DFT results

Within r2SCAN with HSE06 band edges, an interstitial H atom in Rb4ThMo4O16 (space group C2/c) (growth conditions giving the lowest defect formation energy) is found to have a formation energy with Fermi level in mid gap of 0.19 eV.
Within DFT-r2SCAN, Ca2Hf3S8 (space group C2/m) is found to have an energy above hull of 21 meV/atom, a cohesive energy of 5.60 eV/atom, a density of 4.63 g/cm³ and a formation energy with spin-orbit coupling of -1.987 eV/atom.
Within r2SCAN+rVV10, Ge2WO7 (space group P-1) is found to have an energy above competing phases of 33 meV/atom.
Within DFT-r2SCAN, LiSm2MnS5 (space group Cmc2_1) is found to have a distance to the next valence band of its spin of 0.01 eV.